Computed values

MgIrIn (Pmmm), 193Ir Mössbauer spectrum | r²SCAN | δ(Ir) relative to metallic Ir -0.46 mm/s
Ni4SnSe8 (F-43m) | r²SCAN | calculated band gap in the presence of spin-orbit coupling 0.00 eV
MgHg2Te3 (Cc) | r2SCAN+SOC (remark: The undoped crystal's own electrons and holes change the coefficient by 10 μV/K or more up to 10¹⁸ per cm³ at 600 K and up to 10¹⁹ at 900 K, and the second set's often at heavier doping and lower temperature too. Those values, of which some even have their sign reversed, hang on the gap, and on giving electrons and holes the same relaxation time. r2SCAN usually makes a gap too narrow. HSE06 gives these bands a gap of 0.77 eV) | σ/τ (no doping, third principal direction, T = 300 K) 0.00016 ×10¹⁸ per Ω m s | σ/τ (no doping, third principal direction, T = 600 K) 0.036 ×10¹⁸ per Ω m s | σ/τ (no doping, third principal direction, T = 900 K) 0.27 ×10¹⁸ per Ω m s
Ca3Si2P4 (P21/c) | r2SCAN+rVV10 | magnetic moment 0.0 μB/atom
MnCo5Ga6 (Immm) | r²SCAN (remark: metallic, and in good metals electrons carry most of the heat) | B/G 2.39 | longitudinal sound velocity 5.40 km s⁻¹ | transverse wave speed c_T 2.80 km s⁻¹ | average acoustic velocity 3.13 km s⁻¹ | T_D 406 K | minimum lattice thermal conductivity κ_min 1.2 W m⁻¹ K⁻¹
marcasite-type RuTe2 (Pnnm), n-type carriers | HSE06+SOC | Seebeck coefficient S at T = 300 K and doping concentration 1e+18 cm⁻³ -476 μV/K | Seebeck coefficient S at T = 300 K and doping concentration 1e+19 cm⁻³ -286 μV/K | Seebeck coefficient S at T = 300 K and doping concentration 1e+20 cm⁻³ -166 μV/K | Seebeck coefficient S at T = 300 K and doping concentration 1e+21 cm⁻³ -102 μV/K
MgNi2TaO6 (R3) | GGA-PBEsol | formation energy per atom -1.9 eV/atom
Cu2FeInTe4 (I-4) | r2SCAN+rVV10 | convex hull distance ΔE_hull 56 meV per atom | cohesive energy E_c 3.41 eV/atom | mass per unit volume 6.02 g cm⁻³ | DFT+SOC formation energy -0.170 eV/atom
C4Cl3CoO4Pb (R3) | LDA+U (remark: doubtful) | direction-averaged hole mass m_h (harmonic mean) 3.324 mₑ
ZrCO4 (I41/amd) | r2SCAN+rVV10 | mass per unit volume 4.96 g cm⁻³ | ΔE vs. competing phases 85 meV per atom | cohesive energy E_c 6.69 eV/atom
ScSb3Te6 (R-3m) | HSE06+SOC | thermoelectric power of the undoped crystal at 600 K -115 μV/K | thermoelectric power of the undoped crystal at 900 K -113 μV/K
AgPO3 (P21/c) | r²SCAN | stiffness coefficient c44 25.4 GPa | stiffness coefficient c55 19.7 GPa | stiffness coefficient c66 12.0 GPa | stiffness coefficient c15 6.6 GPa | stiffness coefficient c25 3.6 GPa | stiffness coefficient c35 8.0 GPa